* tetragonal niobium nitride (Nb12N13) (space group I-4m2, No. 119): r2SCAN meta-GGA total magnetic moment 0.00 μB/formula unit
* monoclinic SiOF6 (space group Cm, No. 8): r²SCAN+rVV10 total spin moment per formula unit 0.00 μB
* monoclinic potassium tetrachloroferrate(III) (space group P21/c, No. 14): r2SCAN meta-GGA (remark: other calculations of this phase find no net moment) magnetic moment per formula unit 5.00 μB
* tetragonal strontium silver silicide (SrAg3Si) (space group P4/nmm, No. 129): r2SCAN meta-GGA total magnetic moment per formula unit 0.00 μB
* monoclinic manganese carbonate (space group P2/c, No. 13): r²SCAN+U magnetic moment 0.00 μB/formula unit
* NdIr2Ge2 (space group P4/nmm): HISS (remark: other calculations of this phase find no net moment) magnetic moment per formula unit 3.12 μB
* tetragonal strontium azide (space group I422, No. 97): r2SCAN meta-GGA magnetic moment per formula unit 0.00 μB
* orthorhombic K3Gd3O5NH (space group Cmc21, No. 36): r2SCAN meta-GGA (remark: the magnetic order is undecided) magnetic moment 0.00 μB/formula unit